Calculated properties

When Ga2B3As3Sb2 (space group Imm2, #44) is calculated with DFT (r2SCAN), the atomic volume is 19.0 A^3/atom.

When Zr2MoZn (space group P4/mmm) is calculated with DFT (r2SCAN), the optical reflectivity R at 450 nm is 51 %, the optical reflectivity R at 550 nm is 48 %, the optical reflectivity R at 633 nm is 48 % and the optical reflectivity R at 650 nm is 49 %.

When Cs4Pb3Cl10 (space group I4/mmm) is calculated with r2SCAN+rVV10, the E(VB) − E(VB−1) is 0.35 eV.

When SrFe2C2 (space group I4/mmm, #139) is calculated with DFT (r2SCAN), the EFG Vzz (Sr) is -8.56 ×10²¹ V/m², the Sr quadrupolar asymmetry parameter ηQ is 0.00, the absolute value of eQV_zz/h at the strontium nucleus is 63.1 MHz, the highest NQR transition frequency for Sr is 10.5 MHz, the EFG Vzz (Fe) is 5.25 ×10²¹ V/m² and the Fe quadrupolar asymmetry parameter ηQ is 0.00.

We ran DFT (r2SCAN) on HfTi2Ge (space group Cmcm) and found that its DOS(EF) (with SOC) is 0.70 per eV per atom.

We ran r2SCAN+D3(BJ)-ATM on ordered In0.5Ga0.5P (space group R-3m, #166) and found that its formation energy is -0.26 eV atom⁻¹.

We ran DFT (r2SCAN) on Ba3Sr4In4 (space group Immm, #71) and found that its mean Bader basin volume V_Bader of Ba is 36.7 Å^3, its mean Bader basin volume V_Bader of Sr is 25.9 Å^3 and its mean Bader basin volume V_Bader of In is 63.6 Å^3.

When aluminum diboride (space group P6/mmm, #191) ([11-20] axis strained by +2.4%, remaining dimensions unchanged) is calculated with SG4, the lowest zone-centre optic mode frequency (negative when imaginary) is 281.1 1/cm.